In experiments on RbO2 (tetragonal, I4/mmm), the density is 3 g/cm³ (298 K). We ran r2SCAN meta-GGA on orthorhombic RbO2 in Immm and found that its density is 3.31 g/cm³, its energy above the convex hull of competing phases is -70 meV/atom and its atomisation energy per atom is 3.08 eV/atom.

We ran PET-MAD-S 1.6 (machine-learned potential) on trigonal NbRuMo4 in P3m1 and found that its B_0 is 176 GPa.

When NiAs-type RhBi in P63/mmc is calculated with PBEsol with spin–orbit coupling, the electron-phonon resistivity at 300 K is 32.0 uOhm cm.

When tetragonal Sr8InBi5 in I-4 is calculated with r²SCAN+rVV10, the electronic density of states N(E_F) with SO coupling is 0.32 per eV per atom.

When orthorhombic Ba2YInS5 in Cmc21 is calculated with r2SCAN meta-GGA, the refractive index for polarisation parallel to the a-axis is 2.349, the refractive index for light polarized along the b axis is 2.296 and the refractive index for light polarized along the c axis is 2.285.

When BaLu2Sn2Se in Pmmn is calculated with r²SCAN+rVV10, the formation enthalpy is -1.20 eV/atom.

When Cr3Zn2N in P4132 is calculated with r2SCAN meta-GGA, the local magnetic moment on N is -0.07 μ_B.

When monoclinic MnPd3Sn in C2/c is calculated with r2SCAN meta-GGA, the 3d-projected local density of states at the Fermi level per eV per manganese atom is 0.24, the 4d-projected local density of states at the Fermi level per eV per palladium atom is 0.21, the 5s-projected local density of states at the Fermi level per eV per tin atom is 0.060 and the 5p-projected local density of states at the Fermi level per eV per tin atom is 0.44.

When monoclinic BiAlGeO5 in C2/c is calculated with r²SCAN shifted to the HSE06 gap with spin–orbit coupling, the direct absorption edge (α = 1 μm⁻¹) is 3.73 eV, the theoretical E_onset − E_g is 0.42 eV, the direct absorption edge (α = 10 μm⁻¹) is 4.15 eV, the direct absorption coefficient at 589 nm is 0.00 per μm and the η_max of an ideal 0.5 μm thick solar cell (direct transitions only) is 0.7 %.

When tetragonal Sc2IrGa8 in P4/mmm is calculated with r2SCAN meta-GGA, the avg. Bader vol. (Sc) is 11.3 Å3, the avg. Bader vol. (Ir) is 22.1 Å3 and the avg. Bader vol. (Ga) is 17.7 Å3.

When trigonal NiAgSb2 in P-3m1 is calculated with r2SCAN meta-GGA, the formation enthalpy is -0.10 eV/atom.

When triclinic LuFe2CrO6 in P1 is calculated with r²SCAN+U, the density is 6.83 g/cm³ and the energy above the convex hull of competing phases is 39 meV/atom.